Within r2SCAN+rVV10, magnesium zirconium tin oxide (MgZr2SnO6) in P-1, triclinic is found to have a conventional cell volume (80 atoms) of 1012 Å³ and a volume per atom of 12.65 Å³.
hcp Fe in P63/mmc was studied in r2SCAN-L, where its unit-cell volume (2 atoms) equals 20.02 Å³.
Within r2SCAN+D4, β-CdTeO3 is found to have a unit-cell volume of 1188 Å³ and a number of formula units Z of 16.
Within GGA-PBE, copper thallium fluoride (CuTlF4) in R-3m, rhombohedral is found to have a conventional cell volume (hexagonal axes) of 249.0 Å³ and a number of formula units Z of 3.